Formula	Space group	Method	Result
CeNpN3	Pnma	r2SCAN	cell volume (20 atoms) 291.2 Å³
Ti2CdPb	Pmmm	PBE	cell volume 79.54 Å³; number of atoms in the cell 4; volume per atom 19.88 Å³